When a (211) slab of Pt₄Ni₄Fe in I4/mmm, No. 139 is calculated with r²SCAN, the surface energy is 2.21 J/m2.